{"compound": "GaLa3", "space_group": "P21/m, #11", "method": "r²SCAN", "ΔE_f [eV/atom]": -0.33}
{"compound": "Sc5Si2Sb2", "space_group": "Cmce, #64", "method": "r²SCAN", "absorption cross section per unit volume of a small sphere in water from 400 to 700 nm [μm²/μm³]": 15, "absorption cross section per unit volume of a small sphere in water from 700 to 1350 nm [μm²/μm³]": 5.0}